First-principles data

MgS [R3m], T = 600 K by DFT-r2SCAN → lattice heat conductivity 15 W/(m K), isotope-pure lattice thermal conductivity (LTC) 15 W/(m K), lattice thermal conductivity including grain-boundary scattering (100 nm grains) 9.8 W/(m K), phonon thermal diffusivity 8.4 mm²/s, volumetric heat capacity at constant volume 1.76 MJ/(m³ K), anharmonic phonon linewidth as a percentage of phonon frequency (weighted by heat capacity) 1.9
Sm<sub>3</sub>GaO<sub>6</sub> [Cmc2<sub>1</sub>], (110) surface plane by DFT-r2SCAN → γ<sub>surf</sub> 1.09 J m-2
BaCaMgSbAs [Cmc21] by r²SCAN+rVV10 and r²SCAN → electron Fröhlich coupling constant 0.933, electron polaron binding energy 21 meV, electron-polaron mass m<sub>pol</sub> 0.41 m0, Fröhlich coupling constant α for holes 1.01, hole polaron binding energy 22 meV, polaron-renormalised hole mass 0.50 m0
Fe<sub>3</sub>Se<sub>4</sub> [Fd-3m] by SevenNet-0 (machine-learned potential) (remark: not the ground state) → lowest zone-centre optic mode frequency (negative when imaginary) 38.83 1/cm